First-principles data

We ran r2SCAN on trigonal C2 Hf1 Zr1 (P-3m1) and found that its unit-cell volume (16 atoms) is 204.0 Å³. We ran r2SCAN on cubic Ga1 Rh1 Sb1 (F-43m) and found that its unit-cell volume is 229.8 Å³, its number of atoms in the cell is 12 and its volume per atom is 19.15 Å³. We ran PET-OMat-S (machine-learned potential) on orthorhombic Al1 Bi1 Cu6 (Pmm2) and found that its unit cell volume is 115.0 Å³ and its number of formula units Z is 1. We ran HISS on Sn2Ge2Te5Se3 (P1) (remark: doubtful: it relaxed to a cell whose proportions differ from the given one's by over 8%) and found that its unit-cell volume (12 atoms) is 405.3 Å³ and its volume per atom is 33.77 Å³. We ran r2SCAN+U on orthorhombic Cr2 Cu1 O7 (Cmcm) and found that its unit cell volume (Z = 4) is 625.2 Å³. When tetragonal Ag1 F8 Mo1 (P4/n) is calculated with r2SCAN+U, the unit cell volume is 433.8 Å³ and the number of formula units Z is 2. We ran r2SCAN+D3(BJ)+SOC on Ta3Ti5 (P4/mmm) and found that its cell volume V is 136.4 Å³ and its number of formula units Z is 1. When rhombohedral Ni1 O6 V3 (R-3) is calculated with r2SCAN, the cell volume V (hexagonal axes) is 585.6 Å³ and the number of formula units Z is 6.